Computed values

Task: estimate the DFT-HSE06 result for an O-on-C substitution adjacent to H in an interstitial position in 4H-SiC (remark: shallow levels aren't counted).
Answer: maximum stable defect charge q 3 e and lowest stable charge state -1 e

Q: What does DFT-HSE06 give for F on O's site next to Zr on Hf's site in monoclinic HfO2 (P21/c) (remark: shallow levels aren't counted)?
A: The maximum stable defect charge q is 1 e and the lowest stable charge state is -1 e.